First-principles data

We ran r2SCAN meta-GGA on MoPt (space group P-6m2) and found that its unit cell volume (Z = 1) is 30.47 Å³ and its volume per atom is 15.24 Å³.